{"formula": "Ba2AuCu", "sg": "Fm-3m, cubic", "xc": "DFT (r2SCAN)", "cell volume (16 atoms) [Å³]": 493.6, "volume per atom [Å³]": 30.85}
{"formula": "TlAg3O4", "sg": "Fm-3m, cubic", "xc": "DFT (r2SCAN)", "cell volume (Z = 8) [Å³]": 1000}
{"formula": "Zr3SnO8", "sg": "Immm, orthorhombic", "xc": "DFT (PBEsol)", "cell volume [Å³]": 303.3, "number of atoms in the cell": 24}
{"formula": "BaCa4Mg", "sg": "P4/mmm", "xc": "WC", "cell volume (Z = 1) [Å³]": 241.1, "volume per atom [Å³]": 40.19}
{"formula": "L21 MnNi2Ga", "xc": "DFT (PBEsol)", "cell volume (16 atoms) [Å³]": 186.3}
{"formula": "LaRu2Si2N", "sg": "I4/mmm, tetragonal", "xc": "DFT (PBEsol)", "cell volume (Z = 2) [Å³]": 189.6, "volume per atom [Å³]": 15.80}
{"formula": "LaGaOSe2", "sg": "Pca2_1, orthorhombic", "xc": "r²SCAN+rVV10", "cell volume (20 atoms) [Å³]": 432.6}
{"formula": "PdNi3Si4", "sg": "Amm2, orthorhombic", "xc": "DFT (r2SCAN)", "cell volume [Å³]": 193.2, "number of atoms in the cell": 16}
{"formula": "Ba2SrCaTe4", "sg": "P2/m, monoclinic", "xc": "hybrid DFT (HSE06)", "cell volume (8 atoms) [Å³]": 313.4}
{"formula": "VPO4·2H2O", "sg": "P21/c", "xc": "r²SCAN+U", "cell volume (Z = 4) [Å³]": 452.2}
{"formula": "Gd2Ni7", "sg": "R-3m, rhombohedral", "xc": "DFT (r2SCAN)", "cell volume (hexagonal axes) [Å³]": 753.3, "number of formula units Z": 6, "volume per atom [Å³]": 13.95}
{"formula": "La3YP4", "sg": "Pm-3m, cubic", "xc": "DFT (r2SCAN)", "cell volume [Å³]": 213.8, "number of formula units Z": 1, "volume per atom [Å³]": 26.72}
{"formula": "Ge3Si5", "sg": "R3m, rhombohedral", "xc": "MACE-MPA-0 (machine-learned potential)", "cell volume (hexagonal axes) [Å³]": 513.5, "number of atoms in the cell": 24, "volume per atom [Å³]": 21.40}
{"formula": "YC6", "sg": "P6_3/mmc, hexagonal", "xc": "DFT (PBEsol)", "cell volume (Z = 2) [Å³]": 141.4}
{"formula": "Sc3S", "sg": "Cmcm, orthorhombic", "xc": "DFT (PBEsol)", "cell volume (16 atoms) [Å³]": 308.1, "volume per atom [Å³]": 19.26}
{"formula": "ZrCu2Hg", "sg": "Fm-3m", "xc": "hybrid DFT (HSE06)", "cell volume [Å³]": 258.3, "number of formula units Z": 4, "volume per atom [Å³]": 16.14}